Q: What does PET-OMat-S (machine-learned potential) give for Ag₃CuIn₂ (space group Pm) ([001]–[010] shear strain: +2.25%)?
A: The wavenumber of the lowest-lying optical phonon at the Brillouin zone centre (negative if imaginary) is 43.84 cm⁻¹.

Q: What does r2SCAN+rVV10 shifted to the HSE06 gap give for C₅H₅ClCuN₂O₃ (space group C2/c)?
A: The refractive index n at 589 nm for polarisation normal to (100) is 1.66, the index of refraction for b-polarized light (589 nm) is 1.91 and the refractive index n_c at 589 nm is 1.94.

Q: What does r2SCAN give for NbRu₅Si₂Zr₂ (space group P4/mbm)?
A: The B_0 is 230 GPa.

Q: What does r2SCAN+SOC give for HgNa₂Pb (space group F-43m) (remark: The undoped crystal's own electrons and holes change the coefficient by 10 μV/K or more up to 10²⁰ per cm³ at 300 K, up to 10²¹ at 600 K and up to 10²¹ at 900 K, and the second set's often at heavier doping and lower temperature too. Those values, of which some even have their sign reversed, hang on the overlap, and on giving electrons and holes the same relaxation time. r2SCAN can close a real gap. HSE06 gives these bands no gap)?
A: The equilibrium electron-hole pair density of the undoped crystal at room temperature is 3.9e+20 cm^-3, the equilibrium electron-hole pair density of the undoped crystal at 600 K is 4.2e+20 cm^-3 and the equilibrium electron-hole pair density of the undoped crystal at 900 K is 4.6e+20 cm^-3.